DFT results

Ni₄Ga₃ intermetallic (R3̄) by r²SCAN -> real relative permittivity (n² − k²) at 633 nm -4.0, imaginary permittivity ε″ at 633 nm 11
Ca₄Cd intermetallic (P1̄) by r²SCAN -> electronic density of states near the Fermi level (within about 0.4 eV) 0.881 states/eV per atom
zinc-blende ZnPo by HSE06 + SOC -> intrinsic carrier concentration at 300 K 6.8e+17 cm^-3, intrinsic carrier concentration at 600 K 2.4e+18 cm^-3, intrinsic carrier concentration at 900 K 5.2e+18 cm^-3
GdMo₂SiC (Cmcm) by r²SCAN -> G 73 GPa, Young's modulus E 193 GPa